Simulation summary

Pd2Pt8Al (space group Immm) was studied in r2SCAN, where its unit cell volume equals 346.9 Å³, its number of formula units Z equals 2 and its volume per atom equals 15.77 Å³.
Within HSE06, BaYSi4N7 (space group P63mc) is found to have a unit cell volume (Z = 2) of 311.7 Å³ and a volume per atom of 11.99 Å³.
Al4NAs2Bi (space group I-4) was studied in LDA, where its unit cell volume equals 320.5 Å³ and its number of atoms in the cell equals 16.
In2S (space group Pn-3m) was studied in r2SCAN, where its cell volume V (6 atoms) equals 269.3 Å³.
Within r2SCAN, wurtzite AlP (space group P63mc) is found to have a volume of the conventional unit cell of 81.97 Å³ and a number of formula units Z of 2.
Within PBE, W2Mo (space group P-3m1) is found to have a unit cell volume of 47.83 Å³ and a number of atoms in the cell of 3.
Ca2SCl2 (space group P-3m1) was studied in LDA, where its cell volume equals 119.0 Å³, its number of formula units Z equals 1 and its volume per atom equals 23.79 Å³.
Within r²SCAN+rVV10, Mg3CdTe4 (space group P-43m) is found to have a cell volume (8 atoms) of 269.4 Å³ and a volume per atom of 33.67 Å³.
body-centered cubic Nb was studied in EAM (force field), where its unit cell volume (2 atoms) equals 36.20 Å³.
Mg6Rh8ZnCd (space group Cmmm) was studied in r2SCAN, where its unit cell volume equals 472.6 Å³, its number of formula units Z equals 2 and its volume per atom equals 14.77 Å³.
TaW2MoN4 (space group Amm2) was studied in r²SCAN+SOC, where its unit cell volume equals 164.9 Å³ and its number of atoms in the cell equals 16.
VO2(R) was studied in r2SCAN, where its unit-cell volume equals 58.34 Å³ and its number of formula units Z equals 2.
NiPdSi2 (space group P4mm) was studied in TM, where its cell volume V (Z = 1) equals 50.29 Å³.
Within r2SCAN, Ta2AuAl3 (space group P63/mmc) is found to have a cell volume V of 189.1 Å³ and a number of atoms in the cell of 12.
Within PBEsol, Hf3MoN2 (space group Amm2) is found to have a cell volume of 169.9 Å³, a number of formula units Z of 2 and a volume per atom of 14.16 Å³.
Within OFR2, WAl3 (space group P4/mmm) is found to have a volume of the unit cell (Z = 1) of 61.76 Å³.
LiBa4Nb3O12 (space group Im-3m) was studied in r2SCAN, where its volume of the unit cell equals 555.8 Å³, its number of atoms in the cell equals 40 and its volume per atom equals 13.90 Å³.
GdFeO3-type BiMnO3 was studied in PBE+U, where its conventional cell volume (Z = 4) equals 250.2 Å³.
InRuO4 (space group P2/c) was studied in r2SCAN, where its unit cell volume equals 139.7 Å³ and its number of atoms in the cell equals 12.
Na6Sr18InRu5O36 (space group P-3) was studied in r2SCAN, where its conventional cell volume equals 934.6 Å³ and its number of atoms in the cell equals 66.
Within HSE06, TaNb3B4 (space group Cm) is found to have a unit-cell volume of 179.9 Å³ and a number of formula units Z of 2.
Within HSE06, MnTcO3 (space group R32) is found to have a cell volume (hexagonal axes, 30 atoms) of 336.0 Å³.
TaAlB4 (space group Pmmm) was studied in revPBE, where its volume of the conventional unit cell (6 atoms) equals 53.28 Å³.
Within PBEsol, Pb2STe (space group Cm) is found to have a volume of the conventional unit cell of 704.7 Å³, a number of formula units Z of 6 and a volume per atom of 29.36 Å³.
Within PET-MAD-S 1.6 (machine-learned potential), In2AlBN4 (space group Amm2) is found to have a cell volume V (Z = 2) of 183.2 Å³.
Within LDA, BiSbTe3 (space group C2/m) is found to have a unit cell volume of 627.8 Å³, a number of formula units Z of 4 and a volume per atom of 31.39 Å³.
Cs2Ni5Co2O6(AsO4)2 (space group P-1) was studied in r²SCAN+U+rVV10, where its volume of the conventional unit cell equals 327.2 Å³, its number of atoms in the cell equals 25 and its volume per atom equals 13.09 Å³.
BaClF (space group Pnma) was studied in r2SCAN, where its unit cell volume (12 atoms) equals 271.8 Å³.
Within MACE-MPA-0 (machine-learned potential), WCr2P3 (space group P-6m2) is found to have a volume of the unit cell of 77.08 Å³, a number of formula units Z of 1 and a volume per atom of 12.85 Å³.
MgZn3Se3Te (space group Amm2) was studied in r²SCAN-L, where its cell volume V equals 400.8 Å³, its number of atoms in the cell equals 16 and its volume per atom equals 25.05 Å³.
Within rVV10, MnFeCo (space group I4mm) (remark: doubtful: the cells may be in different spin or electronic states, so their differences needn't come from the stated change) is found to have a cell volume of 65.06 Å³, a number of atoms in the cell of 6 and a volume per atom of 10.84 Å³.
Within HSE06, Al3Ni2 (space group Cmmm) is found to have a volume of the unit cell (Z = 2) of 135.4 Å³.